Computed values

* Hg₇Se₆Te (#160): LDA cell volume (hexagonal axes) 1216 Å³, number of atoms in the cell 42
* TaMnRbS₄ (#40): r²SCAN+rVV10 cell volume 796.9 Å³, number of atoms in the cell 28
* Al₃Pt₂Fe (#164): r2SCAN unit cell volume 82.08 Å³, number of formula units Z 1
* CuBO₂ (#122): PBEsol unit cell volume 127.3 Å³, number of atoms in the cell 16